Computed values

According to PBE, Ba2Be2Al2O7 in No. 166 has a volume of the unit cell (hexagonal axes, Z = 3) of 634.1 Å³.

At the rev-vdW-DF2 level, β-MgPd3 in No. 221 shows a volume of the unit cell (Z = 1) of 62.13 Å³.

According to r²SCAN+D3(BJ), GaSeS in P-1 has a volume of the unit cell (Z = 2) of 137.0 Å³.

According to PBEsol, CaHfMoO6 in No. 216 has a volume of the unit cell (Z = 4) of 491.2 Å³.

According to MS2, ordered Cd0.6Hg0.4Se in No. 119 has a volume of the unit cell of 578.2 Å³ and a number of atoms in the cell of 20.

According to HSE06, Sc6Bi2SbS3 in No. 12 has a volume of the unit cell (24 atoms) of 516.0 Å³.

At the PBEsol level, Ca3NBi in No. 194 shows a volume of the unit cell of 242.1 Å³, a number of formula units Z of 2 and a volume per atom of 24.21 Å³.

At the LDA level, BaSiBi2 in Cmcm shows a volume of the unit cell (Z = 4) of 475.0 Å³.

At the r2SCAN level, RbPrBeF6 in No. 11 shows a volume of the unit cell (18 atoms) of 269.1 Å³.

According to PBEsol, AuInTe2 in No. 156 has a volume of the unit cell (Z = 1) of 131.4 Å³.

According to r²SCAN+rVV10, NaCuI2Br6 in No. 2 has a volume of the unit cell of 311.1 Å³ and a number of atoms in the cell of 10.

According to HSE06, LaHgHfAs3 in No. 11 has a volume of the unit cell (Z = 2) of 280.3 Å³.

According to LDA, CsCl-type ruthenium monoaluminide has a volume of the unit cell of 25.79 Å³ and a number of atoms in the cell of 2.

At the HSE06 level, TaVSi2AsP in No. 99 shows a volume of the unit cell of 86.83 Å³ and a number of formula units Z of 1.

According to r2SCAN, Ca2AlCrO5 in Ima2 has a volume of the unit cell of 422.6 Å³ and a number of atoms in the cell of 36.

At the r²SCAN+rVV10 level, ordered In0.5Ga1.5Se3 in No. 1 shows a volume of the unit cell of 256.9 Å³ and a number of atoms in the cell of 10.

According to PBEsol, Pt2Mo-type VNi2 in No. 71 has a volume of the unit cell of 65.93 Å³ and a number of formula units Z of 2.

According to MACE-MPA-0 (machine-learned potential), InGaSb2 in P3m1 has a volume of the unit cell of 131.6 Å³, a number of formula units Z of 1 and a volume per atom of 32.91 Å³.

According to r2SCAN, LiPtIn2 in No. 225 has a volume of the unit cell of 280.2 Å³, a number of formula units Z of 4 and a volume per atom of 17.51 Å³.

At the PBEsol level, η-Cu2In in No. 194 shows a volume of the unit cell (Z = 2) of 88.07 Å³ and a volume per atom of 14.68 Å³.

According to HSE12, Ba3Sr3P3ICl2 in No. 8 has a volume of the unit cell of 830.5 Å³ and a number of atoms in the cell of 24.

According to PBEsol, MgGa2Se2Te2 in No. 5 has a volume of the unit cell of 395.6 Å³ and a number of atoms in the cell of 14.

According to PBEsol, Pt4Ni3PdAu4Ga4 in No. 107 has a volume of the unit cell (32 atoms) of 456.4 Å³.

According to r²SCANh, Mg15AlSi15BAs24P8 in No. 1 has a volume of the unit cell (Z = 1) of 1426 Å³.